Q: What does r2SCAN give for tetragonal Al5Mn3 (P4/mmm, #123)?
A: The formation energy is -0.2 eV per atom.